r²SCAN run on tetragonal MgAg5Zn in #123 finished: elastic constant C11 = 101 GPa, elastic constant C12 = 77.2 GPa, elastic constant C13 = 76.8 GPa, elastic constant C33 = 99.1 GPa, elastic constant C44 = 31.5 GPa, elastic constant C66 = 23.6 GPa
r²SCAN run on orthorhombic Ca2ZnHfS5 in #36 finished: elastic constant C11 = 134 GPa, elastic constant C12 = 26.1 GPa, elastic constant C13 = 21.2 GPa, elastic constant C22 = 103 GPa, elastic constant C23 = 32.5 GPa, elastic constant C33 = 52.2 GPa
r²SCAN run on olivine magnesium orthogermanate finished: elastic constant C44 = 67.1 GPa, elastic constant C55 = 73.7 GPa, elastic constant C66 = 59.8 GPa
r²SCAN run on VWMo6 in P4/mmm finished: elastic constant C11 = 428 GPa, elastic constant C12 = 219 GPa, elastic constant C13 = 161 GPa, elastic constant C33 = 489 GPa, elastic constant C44 = 104 GPa, elastic constant C66 = 164 GPa
r²SCAN run on monoclinic Ni7Ge3 in #12 finished: elastic constant C11 = 284 GPa, elastic constant C12 = 189 GPa, elastic constant C13 = 137 GPa, elastic constant C22 = 230 GPa, elastic constant C23 = 143 GPa, elastic constant C33 = 294 GPa
r²SCAN run on tetragonal ZrCuGaGe in #129 finished: elastic constant C11 = 210 GPa, elastic constant C12 = 92.3 GPa, elastic constant C13 = 77.6 GPa, elastic constant C33 = 160 GPa, elastic constant C44 = 73.0 GPa, elastic constant C66 = 104 GPa
r²SCAN run on tetragonal SrY2Zn3 in #123 finished: elastic constant C11 = 78.7 GPa, elastic constant C12 = 33.5 GPa, elastic constant C13 = 35.0 GPa, elastic constant C33 = 82.3 GPa, elastic constant C44 = 34.8 GPa, elastic constant C66 = 41.2 GPa
r²SCAN run on tetragonal La2MgPd3Ge4 in #115 finished: elastic constant C11 = 158 GPa, elastic constant C12 = 56.6 GPa, elastic constant C13 = 85.6 GPa, elastic constant C33 = 141 GPa, elastic constant C44 = 54.4 GPa, elastic constant C66 = 35.4 GPa
r²SCAN run on monoclinic La3Fe2Sn4 in #12 finished: elastic constant C11 = 86.2 GPa, elastic constant C12 = 69.1 GPa, elastic constant C13 = 23.7 GPa, elastic constant C22 = 112 GPa, elastic constant C23 = 34.7 GPa, elastic constant C33 = 137 GPa
r²SCAN run on tetragonal SrRh4P3 in #123 finished: elastic constant C11 = 268 GPa, elastic constant C12 = 139 GPa, elastic constant C13 = 68.8 GPa, elastic constant C33 = 132 GPa, elastic constant C44 = 42.2 GPa, elastic constant C66 = 142 GPa
r2SCAN+U run on monoclinic BaNi3(P2O7)2 in #14 finished: elastic constant C11 = 160 GPa, elastic constant C12 = 57.5 GPa, elastic constant C13 = 73.3 GPa, elastic constant C22 = 146 GPa, elastic constant C23 = 58.9 GPa, elastic constant C33 = 211 GPa
r²SCAN run on monoclinic Hf4NiPt3 in #6 finished: elastic constant C46 = 0.8 GPa
r2SCAN+U run on triclinic BaFe(SO4)2 in #2 finished: elastic constant C45 = 0.0 GPa, elastic constant C46 = 3.2 GPa, elastic constant C56 = -4.5 GPa
r²SCAN run on triclinic RhV4S8 in #2 finished: elastic constant C24 = -3.1 GPa, elastic constant C25 = 2.7 GPa, elastic constant C26 = 1.7 GPa, elastic constant C34 = 16.4 GPa, elastic constant C35 = 3.3 GPa, elastic constant C36 = 2.7 GPa
r²SCAN run on monoclinic CoInTiSe3 in #11 finished: elastic constant C46 = 3.9 GPa
r²SCAN run on LaP2 in Cc finished: elastic constant C46 = 2.5 GPa
r²SCAN run on monoclinic Ti8O2N3 in #12 (remark: elastically unstable) finished: elastic constant C44 = -10.5 GPa, elastic constant C55 = 56.5 GPa, elastic constant C66 = 85.6 GPa, elastic constant C15 = 13.6 GPa, elastic constant C25 = -11.0 GPa, elastic constant C35 = -5.0 GPa
r2SCAN+U run on triclinic Zn2Co3O8 in #2 finished: elastic constant C11 = 316 GPa, elastic constant C12 = 112 GPa, elastic constant C13 = 105 GPa, elastic constant C22 = 209 GPa, elastic constant C23 = 158 GPa, elastic constant C33 = 246 GPa
r²SCAN run on monoclinic Ti3Ni2Pt in #10 finished: elastic constant C46 = -3.5 GPa
r²SCAN run on trigonal La9Sn3N2 in #164 finished: elastic constant C11 = 90.9 GPa, elastic constant C12 = 39.1 GPa, elastic constant C13 = 32.5 GPa, elastic constant C33 = 94.7 GPa, elastic constant C44 = 17.1 GPa, elastic constant C14 = -7.8 GPa
r²SCAN run on monoclinic Hf3Pd2Al4 in #12 finished: elastic constant C11 = 247 GPa, elastic constant C12 = 85.1 GPa, elastic constant C13 = 87.2 GPa, elastic constant C22 = 252 GPa, elastic constant C23 = 96.2 GPa, elastic constant C33 = 218 GPa
r2SCAN+rVV10 run on monoclinic ZrTiTe3 in #11 finished: elastic constant C44 = 41.7 GPa, elastic constant C55 = 39.3 GPa, elastic constant C66 = 30.9 GPa, elastic constant C15 = -5.9 GPa, elastic constant C25 = 3.3 GPa, elastic constant C35 = 7.4 GPa
r²SCAN run on hexagonal Ti3C2Bi in #194 finished: elastic constant C11 = 294 GPa, elastic constant C12 = 122 GPa, elastic constant C13 = 66.4 GPa, elastic constant C33 = 223 GPa, elastic constant C44 = 61.8 GPa
r²SCAN run on orthorhombic Sr2Pd9Al16 in #71 finished: elastic constant C44 = 56.5 GPa, elastic constant C55 = 65.5 GPa, elastic constant C66 = 46.2 GPa
r²SCAN run on monoclinic La3Au4Al2 in #12 finished: elastic constant C44 = 24.0 GPa, elastic constant C55 = 26.1 GPa, elastic constant C66 = 25.3 GPa, elastic constant C15 = -5.2 GPa, elastic constant C25 = -5.9 GPa, elastic constant C35 = -9.4 GPa
r2SCAN+rVV10 run on orthorhombic Ba2ScAs2 in #72 finished: elastic constant C44 = 14.6 GPa, elastic constant C55 = 19.1 GPa, elastic constant C66 = 15.1 GPa
r2SCAN+rVV10 run on monoclinic C4HN5 in #14 finished: elastic constant C44 = 5.4 GPa, elastic constant C55 = 8.0 GPa, elastic constant C66 = 11.2 GPa, elastic constant C15 = 2.2 GPa, elastic constant C25 = 2.4 GPa, elastic constant C35 = -0.1 GPa
r2SCAN+rVV10 run on rhombohedral beryllium telluride in #166 finished: elastic constant C11 = 110 GPa, elastic constant C12 = 24.5 GPa, elastic constant C13 = 5.8 GPa, elastic constant C33 = 28.5 GPa, elastic constant C44 = 6.5 GPa, elastic constant C14 = -2.7 GPa
r2SCAN+rVV10 run on KNdTe2 in R-3m finished: elastic constant C11 = 60.6 GPa, elastic constant C12 = 16.0 GPa, elastic constant C13 = 19.2 GPa, elastic constant C33 = 44.2 GPa, elastic constant C44 = 22.0 GPa, elastic constant C14 = 9.3 GPa
r2SCAN+rVV10 run on monoclinic C5H12AlN in #14 finished: elastic constant C46 = -1.9 GPa
r²SCAN run on orthorhombic Sc4C2As in #63 finished: elastic constant C11 = 249 GPa, elastic constant C12 = 67.9 GPa, elastic constant C13 = 64.7 GPa, elastic constant C22 = 199 GPa, elastic constant C23 = 83.6 GPa, elastic constant C33 = 214 GPa
r²SCAN run on orthorhombic BaPt2Sn in #59 finished: elastic constant C44 = 10.1 GPa, elastic constant C55 = 16.6 GPa, elastic constant C66 = 24.0 GPa